Simulation summary

LiZnSb (space group No. 216) by r²SCAN+rVV10 => computed band gap 0.8 eV
Be3CdS3Se (space group No. 160), at the lattice parameters of Be3ZnS3Se by HSE06 => computed band gap 1.7 eV
hexagonal K3Bi (space group No. 194) by r²SCAN+rVV10 => computed band gap 0.4 eV
Ba2Pt2In (space group C2/c), (010) surface, 12.4 Å film by PBEsol => computed band gap 0.0 eV